Calculated properties

r²SCAN with HSE06 band edges run on crystalline Zr₃Mg/a-ZrO₂ (remark: a learned potential made the glass; doubtful) finished: p-SBH = 4.249 eV
r²SCAN with HSE06 band edges run on MoW/a-SiO₂ (remark: a learned potential made the glass; doubtful) finished: p-SBH = 5.155 eV
r²SCAN with hybrid band edges run on a-Si₀.₇Zn₀.₃O₁.₇/4H-SiC gate stack (remark: a learned potential made the glass) finished: valence band discontinuity ΔEv (positive if higher in 4H-SiC) = 3.063 eV
r²SCAN with HSE06 band edges run on HfNi/a-SiO₂ (remark: a learned potential made the glass; doubtful) finished: p-SBH = 5.475 eV
r²SCAN with hybrid band edges run on a-Sc₀.₆Si₀.₄O₁.₇/GaN gate stack (remark: a learned potential made the glass) finished: valence band discontinuity ΔEv (positive if higher in GaN) = 1.049 eV
r²SCAN with HSE06 band edges run on crystalline Hf₃TiN₄/a-HfO₂ (remark: a learned potential made the glass; doubtful) finished: p-SBH = 3.30 eV
r²SCAN+rVV10 with HSE06 band edges run on Nb₂CS₂/single-layer BiOI contact (remark: this method failed a lab check: a barrier's change between two contacts, against spectra) finished: p-SBH = 1.17 eV
r²SCAN with HSE06 band edges run on crystalline VZrN₂/a-Al₂O₃, with 7 interfacial O atoms per nm² (remark: a learned potential made the glass; doubtful) finished: p-SBH = 2.835 eV